DFT results

According to DFT-r2SCAN, Ta3C2 [P-3m1] has a cell volume V (Z = 4) of 255.0 Å³.

At the DFT-r2SCAN level, D022 VNi3 shows a volume of the conventional unit cell (8 atoms) of 87.36 Å³ and a volume per atom of 10.92 Å³.

According to DFT-r2SCAN, FeRh2Cu [Fm-3m] has a unit cell volume (Z = 4) of 207.5 Å³ and a volume per atom of 12.97 Å³.

According to DFT (LDA), Li2TlI3 [P-4m2] has a cell volume V of 191.0 Å³, a number of atoms in the cell of 6 and a volume per atom of 31.84 Å³.

According to DFT-PBE, SnGeSi [Cm] has a conventional cell volume of 315.9 Å³ and a number of formula units Z of 4.

At the SevenNet-l3i5 (machine-learned potential) level, Au3TaSe3S [R3m] shows a unit cell volume (hexagonal axes) of 729.8 Å³ and a number of atoms in the cell of 24.

According to DFT-PBEsol, PdSn [P6_3/mmc] has a cell volume of 79.01 Å³ and a number of atoms in the cell of 4.

According to PET-OMAD-S (machine-learned potential), CdC2Se2 [Pc] has a unit cell volume of 167.9 Å³ and a number of formula units Z of 2.

At the revPBE level, ZrZn2In [P4/mmm] shows a unit cell volume (Z = 1) of 75.31 Å³.

At the DFT-PBE level, BaPbTi2O6 [Pmm2] shows a unit cell volume (Z = 1) of 138.8 Å³.

According to DFT-PBEsol, tellurium(IV) oxide [Fdd2] (remark: doubtful: it relaxed to a cell whose proportions differ from the given one's by over 8%) has a unit-cell volume of 369.7 Å³, a number of formula units Z of 8 and a volume per atom of 15.40 Å³.

At the r2SCAN+rVV10 level, Sn3PbTe4 [Pm-3m] shows a unit-cell volume (8 atoms) of 258.8 Å³.

According to DFT-PBEsol, LiBa2PtO6 [P4/mmm] has a unit cell volume (Z = 1) of 130.2 Å³.

According to MS2, Sm2Mn3Sb4S12 [C2/m] has a unit cell volume of 908.9 Å³ and a number of formula units Z of 2.

According to DFT-HSE06, MgB9N [R-3m] has a cell volume (hexagonal axes, 66 atoms) of 516.1 Å³.

At the DFT-r2SCAN level, In2Al3PAs4 [Cm] shows a conventional cell volume (20 atoms) of 488.4 Å³.

According to EAM (force field), Mo4Al3 [Fmmm] (remark: doubtful: it relaxed to a cell whose proportions differ from the given one's by over 8%) has a volume of the conventional unit cell (28 atoms) of 466.9 Å³.

According to DFT-r2SCAN, KSiSb [P6_3mc] has a conventional cell volume of 187.1 Å³ and a number of formula units Z of 2.

At the HSE06+D3(BJ) level, Tl2Ga2Se3Te [R3m] shows a unit-cell volume (hexagonal axes, 24 atoms) of 661.3 Å³.

At the r2SCAN+rVV10 level, Sc(NO3)3 [P21/c] shows a unit cell volume of 577.7 Å³ and a number of atoms in the cell of 52.

At the DFT-r2SCAN level, Ca3Pt [Pnma] shows a cell volume of 485.4 Å³ and a number of atoms in the cell of 16.

According to DFT-r2SCAN, pavonite (AgBi3S5) has a cell volume V of 901.4 Å³ and a number of formula units Z of 4.

At the r2SCAN+rVV10 level, PtSeCl [C2/m] shows a volume of the conventional unit cell (Z = 4) of 282.8 Å³ and a volume per atom of 23.57 Å³.

According to r2SCAN+U+rVV10, Ag2VCl5 [Imm2] has a unit cell volume (16 atoms) of 380.2 Å³.

According to DFT-r2SCAN, MoTaN2 [P6_3/mmc] has a unit cell volume (8 atoms) of 83.20 Å³ and a volume per atom of 10.40 Å³.

At the DFT-r2SCAN level, BaK2HfSe3S [P1] shows a volume of the conventional unit cell (Z = 1) of 266.6 Å³.

According to DFT-r2SCAN, YMn3Fe2 [P6/mmm] has a cell volume V (Z = 3) of 297.2 Å³.

At the DFT-PBE level, gamma′-Fe4C [Pm-3m] shows a conventional cell volume of 53.36 Å³ and a number of atoms in the cell of 5.

According to EAM (force field), Cu3Al4 [R3m] has a unit cell volume (hexagonal axes, Z = 3) of 286.3 Å³.

According to DFT-PBE, ZrCd3 [Pm-3m] has a unit cell volume (Z = 1) of 86.44 Å³ and a volume per atom of 21.61 Å³.

According to DFT-PBEsol, HfSn3O8 [Pmmm] has a cell volume (12 atoms) of 130.3 Å³.

At the DFT-r2SCAN level, HoFe2Al [Pmma] shows a unit cell volume (8 atoms) of 136.0 Å³.